DFT results

Crystal  Symmetry  Method  Result
KAlSnO4  I-4  SOGGA11  cell volume 277.5 Å³; number of atoms in the cell 14; volume per atom 19.82 Å³
cubic barium zirconium oxide  Pm-3m  DFT-r2SCAN  cell volume (Z = 1) 74.42 Å³
Sr3Nb2HfO9  P-3m1  WC  cell volume 199.4 Å³; number of atoms in the cell 15
Sr5CaAs4P2  Amm2  TM  cell volume (24 atoms) 690.6 Å³; volume per atom 28.78 Å³
MnAuO2  C2/m  DFT-PBEsol  cell volume 97.04 Å³; number of formula units Z 2
NiMn4S5  I4/m  r2SCAN+rVV10  cell volume (20 atoms) 326.8 Å³
MgPbZrHfO6  I-4  MACE-MPA-0+D3(BJ) (machine-learned potential)  cell volume 259.4 Å³; number of formula units Z 2
Mg2Hg2Se3S  Fmm2  PET-OMat-S+D3(BJ) (machine-learned potential)  cell volume 852.4 Å³; number of formula units Z 4
TiNb  Fd-3m  MACE-MPA-0 (machine-learned potential)  cell volume 281.9 Å³; number of formula units Z 8
MnFeCo3Ni3  R-3m  MEAM (force field)  cell volume (hexagonal axes) 269.9 Å³; number of formula units Z 3
RbBaBiTeO6  F-43m  r2SCAN+rVV10  cell volume (40 atoms) 609.6 Å³; volume per atom 15.24 Å³
ordered Sn0.25Si0.75S2  C2  DFT-PBE  cell volume 598.9 Å³; number of atoms in the cell 24
Heusler ZrPd2Sn  -  MACE-MPA-0 (machine-learned potential)  cell volume (16 atoms) 291.7 Å³
ScAlN2  P4/mmm  DFT (LDA)  cell volume 38.76 Å³; number of formula units Z 1; volume per atom 9.689 Å³
K2Na2Mn3O6  P-1  PBE+U  cell volume (13 atoms) 221.7 Å³
gittinsite (CaZrSi2O7)  -  DFT-r2SCAN  cell volume (22 atoms) 273.2 Å³